Simulation summary

Task: estimate the r2SCAN+rVV10 result for KNbCl6 (F-43m).
Answer: net moment 0.00 μB/formula unit

Task: estimate the r2SCAN meta-GGA result for Ni3Pt (Cmcm).
Answer: net moment 2.63 μB/formula unit

Q: What does r2SCAN+U give for FeAl(BO3)2 (R-3)?
A: The net moment is 0.00 μB/formula unit.

Q: What does r2SCAN+rVV10 give for NiRh4Bi5 (P6_3/mmc)?
A: The net moment is 0.00 μB/formula unit.

Q: What does HSE06 hybrid DFT give for Co4NiPtAl6 (C2/m) (remark: another spin order may be lower)?
A: The net moment is 3.60 μB/formula unit.

Q: What does SOGGA11 give for Mn9SiGe2 (P-3m1) (remark: another spin order may be lower)?
A: The net moment is 15.36 μB/formula unit.

Q: What does HSE06 hybrid DFT give for Cs2V2HF5 (Amm2)?
A: The net moment is 0.00 μB/formula unit.

Q: What does r2SCAN meta-GGA give for SrSiF6 (R-3)?
A: The net moment is 0.00 μB/formula unit.

Task: estimate the r2SCAN meta-GGA result for Zr3Co6Ge2 (Im-3m).
Answer: net moment 8.68 μB/formula unit

Q: What does r2SCAN+rVV10 give for CsRbSiTe3 (C2/m)?
A: The net moment is 0.00 μB/formula unit.

Q: What does r2SCAN meta-GGA give for Ag2ZnSnS4 (I-4)?
A: The net moment is 0.00 μB/formula unit.

Task: estimate the r2SCAN meta-GGA result for Nb2Mn3Ir (C2/m).
Answer: net moment 0.00 μB/formula unit

Q: What does HSE06 hybrid DFT give for ScSbSe3 (Pnma)?
A: The net moment is 0.00 μB/formula unit.

Task: estimate the r2SCAN+rVV10 result for Ba4Sb2Se (I-42d).
Answer: net moment 0.00 μB/formula unit

Q: What does r2SCAN+rVV10 give for TlInSi2Se6 (Fdd2)?
A: The net moment is 0.00 μB/formula unit.

Task: estimate the DFT (PBEsol) result for KMg2Cd2As3 (P-4m2).
Answer: net moment 0.00 μB/formula unit

Q: What does HSE12s give for Ni4Co8Pd3Pt (P3m1) (remark: another spin order may be lower)?
A: The net moment is 21.00 μB/formula unit.

Q: What does HSE06 hybrid DFT give for andalusite (Al2SiO5)?
A: The net moment is 0.00 μB/formula unit.

Task: estimate the r2SCAN meta-GGA result for Ba4Zn2O (I4/mmm).
Answer: net moment 0.00 μB/formula unit

Task: estimate the rev-vdW-DF2 result for PbSn2I6 (R-3m).
Answer: net moment 0.00 μB/formula unit

Task: estimate the r2SCAN+rVV10 result for K3BiO (C2/m).
Answer: net moment 0.00 μB/formula unit

Task: estimate the HSEsol result for LiGdCu8Mg2Si4Te4Se12 (Pm) (remark: the magnetic order is undecided).
Answer: net moment 0.00 μB/formula unit

Task: estimate the r2SCAN+rVV10 result for RbPd2F5 (Imma).
Answer: net moment 0.00 μB/formula unit

Task: estimate the PBE+U result for CaMn3Ni4O12 (Im-3).
Answer: net moment 15.0 μB/formula unit

Q: What does r2SCAN meta-GGA give for SrInGe (P4/nmm)?
A: The net moment is 0.00 μB/formula unit.

Task: estimate the r2SCAN meta-GGA result for Ca3BeTiN4 (P-1).
Answer: net moment 0.00 μB/formula unit

Task: estimate the HSE06 hybrid DFT result for BiScO3 (bismuth scandate) (R3c).
Answer: net moment 0.00 μB/formula unit

Task: estimate the r2SCAN meta-GGA result for Ce3EuErN5 (C2/m) (remark: 4f moments left out).
Answer: net moment 8.41 μB/formula unit

Task: estimate the r2SCAN meta-GGA result for TiBr2Cl (P1) (remark: another spin order may be lower).
Answer: net moment 1.0 μB/formula unit

Q: What does r2SCAN+rVV10 give for As2Te2Se (P2_1)?
A: The net moment is 0.00 μB/formula unit.

Task: estimate the MS-B86bl result for VAsSiO (Pmma) (remark: another spin order may be lower).
Answer: net moment 1.70 μB/formula unit

Task: estimate the r2SCAN+rVV10 result for In7As5S3 (Cm).
Answer: net moment 0.00 μB/formula unit